[r2SCAN+rVV10] AsPSnZn (space group I2_12_12_1): magnetic moment = 0.00 μB per formula unit
[DFT-r2SCAN] TiNbO4 (space group P21): total spin moment = 1.00 μB/formula unit
[DFT-r2SCAN] ScAsTe (space group P4/nmm): magnetic moment per formula unit = 0.00 μB
[DFT-r2SCAN] AsCoTeV (space group P3m1): total magnetic moment = 3.1 μB/formula unit
[DFT-PBEsol] Bi2InMgMn4Pd8 (space group C2/m) (remark: another spin order may be lower): net magnetic moment per f.u. = 17.38 μB
[DFT-r2SCAN] AlCoO6Pr2 (space group R-3) (remark: 4f moments left out): magnetic moment per formula unit = 0.00 μB
[r2SCAN+U] CaMn2SbO4 (space group C2/c): total spin moment = 0.05 μB per formula unit
[DFT-r2SCAN] BiO7Ru2 (space group I2_12_12_1): total spin moment = 0.00 μB per formula unit
[DFT-PBE] CsNi3Sn3 (space group Pmmn): total spin moment per formula unit = 0.00 μB
[DFT-PBE] molybdenum ditelluride (space group Pa-3) (remark: another spin order may be lower): total spin moment = 2.01 μB/formula unit
[DFT-r2SCAN] AlC2Cr3 (space group P-6m2): magnetic moment per formula unit = 5.60 μB
[DFT-r2SCAN] Ca3MgTa2N6 (space group C2/m): M_tot = 0.00 μB per formula unit
[DFT-r2SCAN] CSSc4 (space group Imma): magnetic moment = 0.00 μB/formula unit
[DFT-r2SCAN] Ge3Ru4V (space group I4/mmm) (remark: other calculations of this phase find no net moment): total magnetic moment = 0.92 μB/formula unit
[DFT-r2SCAN] Ba4ScZr2TaO12 (space group I4/mmm): total spin moment = 0.00 μB per formula unit
[DFT-HSE06] BaCa3Na6Nb2P8 (space group P-3m1): net magnetic moment = 0.00 μB/formula unit
[r2SCAN+rVV10] GeSSnTe (space group R3m): net magnetic moment = 0.00 μB/formula unit
[r2SCAN+rVV10] ZnC6O8N2·2H2O (space group C2/c): net moment per formula unit = 0.00 μB
[DFT-PBE] bismuth(III) telluride (space group P-3m1): total spin moment = 0.00 μB/formula unit
[DFT-PBEsol] CGaGd3 (space group Pm-3m) (remark: another spin order may be lower): total magnetic moment per formula unit = 21.22 μB
[DFT-r2SCAN] Ca3La2Zn4Te3 (space group P-3m1): net magnetic moment = 1.30 μB/formula unit
[r2SCANh] monoclinic digallium triselenide: total magnetic moment per formula unit = 0.00 μB
[DFT-r2SCAN] KV2Br5Cl (space group Cm) (remark: another spin order may be lower): net magnetic moment = 5.00 μB per formula unit
[DFT-r2SCAN] O3PbTc (space group R-3c): total spin moment per formula unit = 0.00 μB